DFT results

With r2SCAN+U, we obtain for Sr2LaV3O9 (space group C2/m, No. 12) a nearest-neighbour bond length d(V–O) of 1.81 Å, a nearest-neighbour bond length d(La–O) of 2.65 Å and a nearest-neighbour bond length d(Sr–O) of 2.68 Å. Calculations on NaBa4Pu3O12 (space group C2/m, No. 12) with DFT (r2SCAN) yield a nearest-neighbour bond length d(Pu–O) of 1.98 Å, a nearest-neighbour bond length d(Na–O) of 2.39 Å and a nearest-neighbour bond length d(Ba–O) of 2.65 Å. Calculations on Ag2MnF8 (space group C2/m, No. 12) with r2SCAN+U yield a nearest-neighbour bond length d(Mn–F) of 1.81 Å and a nearest-neighbour bond length d(Ag–F) of 2.03 Å. Calculations on MnPd3Cu (space group C2/c, No. 15) with DFT (r2SCAN) yield a nearest-neighbour bond length d(Pd–Cu) of 2.64 Å and a nearest-neighbour bond length d(Mn–Pd) of 2.65 Å. With DFT (r2SCAN), we obtain for Mg2Rh2PdZn5 (space group P4/mbm, No. 127) a nearest-neighbour bond length d(Rh–Zn) of 2.50 Å, a nearest-neighbour bond length d(Mg–Rh) of 2.57 Å and a nearest-neighbour bond length d(Pd–Zn) of 2.70 Å. Calculations on Cs2Ca(CO3)2 (space group R-3m, No. 166) with DFT (r2SCAN) yield a nearest-neighbour bond length d(C–O) of 1.29 Å, a nearest-neighbour bond length d(Ca–O) of 2.35 Å and a nearest-neighbour bond length d(Cs–O) of 3.02 Å. With r2SCAN+rVV10, we obtain for germanium(II) chloride (GeCl2) (space group C2/c, No. 15) a nearest-neighbour bond length d(Ge–Cl) of 2.33 Å. With r2SCAN+rVV10, we obtain for KNa2Sn2Cl7 (space group Imm2, No. 44) a nearest-neighbour bond length d(Sn–Cl) of 2.57 Å, a nearest-neighbour bond length d(Na–Cl) of 2.78 Å and a nearest-neighbour bond length d(K–Cl) of 3.28 Å.